Calculated properties

## TiGeSi in No. 26
PET-OMAD-S (machine-learned potential) results
cell volume: 180.5 Å³
number of formula units Z: 4
volume per atom: 15.04 Å³

## La-Ag compound LaAg5 in No. 191
PET-OMat-S (machine-learned potential) results
conventional cell volume (Z = 1): 130.9 Å³

## yttrium ruthenium antimonide (YRu2Sb2) in No. 139
DFT (r2SCAN) results
volume of the conventional unit cell: 209.7 Å³
number of formula units Z: 2

## simple cubic Bi in No. 221
PBE+D4 results
unit cell volume: 33.80 Å³
number of atoms in the cell: 1